Simulation summary

crystal & symmetry & theory & result \\
\hline
B20 NiSi & #198 & PET-OMat-S (machine-learned potential) & unit cell volume (Z = 4) 91.42 Å³ \\
MnZnGa & #129 & r²SCAN & cell volume 91.22 Å³; number of atoms in the cell 6; volume per atom 15.20 Å³ \\
AsTaO4 & I41/a & r²SCAN & unit cell volume (Z = 4) 267.8 Å³ \\
Li6P2Te7Se & Pm & GGA-PBEsol & volume of the conventional unit cell 445.4 Å³; number of atoms in the cell 16; volume per atom 27.84 Å³ \\
Na₂GaI₃ & #71 & SCAN & unit-cell volume 412.1 Å³; number of formula units Z 2 \\
NiAuIn₄ & #123 & TM & unit cell volume 126.2 Å³; number of formula units Z 1 \\
CuI & #156 & PBE+D3(BJ) & unit-cell volume (Z = 6) 309.2 Å³ \\
Li₂MgZnH₆ & #146 & r²SCAN+D3(BJ) & unit-cell volume (hexagonal axes) 258.1 Å³; number of formula units Z 3 \\
Sr₅Mg₆Hg₄P₁₀ & #12 & r²SCAN & conventional cell volume 1176 Å³; number of atoms in the cell 50; volume per atom 23.53 Å³ \\
YTaSb & P4/nmm & vdW-DF3-opt1 & unit cell volume (Z = 2) 136.0 Å³; volume per atom 22.67 Å³ \\
Ca₃EuO₄ & #123 & r²SCAN & conventional cell volume 115.6 Å³; number of atoms in the cell 8 \\
Ca₂P & #166 & PBE+D3(BJ) & unit-cell volume (hexagonal axes, 9 atoms) 294.0 Å³ \\